Computed values

At the PBEsol level, InNaSe2 in R-3m shows a calculated band-gap energy of 1.0 eV.
According to PBE, Al7Mo3Ti10 in R-3m has a volumetric mass density of 4.93 g/cc, an energy relative to competing phases of 36 meV atom⁻¹, an energy of cohesion of 5.13 eV/atom and a density of states at the Fermi level of 0.73 per eV per atom.
At the r2SCAN+rVV10 level, CsRbCu2Se2 in P21/m shows an energy relative to competing phases of 1 meV atom⁻¹ and an energy of cohesion of 3.36 eV/atom.
At the PBEsol level, low-temperature Ir2LaSi2 (wavelength: 633, thickness: 10) shows a smallest principal plasma frequency ħω_p of 3.31 eV, a power reflection coefficient at 633 nm of 45 %, a −ε_1/ε_2 at 633 nm of 0.00, a lightness in CIE L*a*b* colour space of 73, an a* value of -2 and a CIELAB b* of 2.
When Li7Sn2 (Cmmm) is measured, the density is 2.96 g/cm³ (orthorhombic, from lattice constants). At the PBE level, Li7Sn2 in Cmmm shows a volumetric mass density of 2.97 g/cc, an energy relative to competing phases of 5 meV atom⁻¹, an energy of cohesion of 2.33 eV/atom and a density of states at the Fermi level of 0.18 per eV per atom.
At the r2SCAN level, CaSb2S4 in R-3m shows a volumetric mass density of 3.91 g/cc, an energy relative to competing phases of 93 meV atom⁻¹ and an energy of cohesion of 3.55 eV/atom.
At the SCAN level, the neutral Sb_i defect in marcasite-type nickel diantimonide (24-atom simulation cell) shows a density of states N(E) averaged over approximately E_F ± 0.4 eV of 0.434 states/eV per atom.
According to r2SCAN, InPt2Lu in Imm2 has a bulk modulus B of 144 GPa.
At the r2SCAN level, CaPtSi3 in I4mm shows a Si p partial density of states at the Fermi level of 0.168 per eV per atom of any kind.
According to a thermal average over PBEsol's bands (fitted to HSE06's), Zn2SrP2 in P-3m1 (carriers: both) has a HSE06 conductivity effective mass of electrons of 0.342 m_0.
According to PET-OMAD-S+D3(BJ) (machine-learned potential), a nanosheet of MoSeTe in R3m (5 layers thick) has a cleavage energy of 1.1 J m-2.
At the PBE force theorem level, CrGeO4 in I4_1/a (transition: Curie) shows a Curie-Weiss temperature Θ_CW from force-theorem exchange parameters of 394 K, a width of the magnon spectrum from force-theorem calculations of 185 meV and a spin-wave stiffness constant (magnetic force theorem) of 172 meV Å².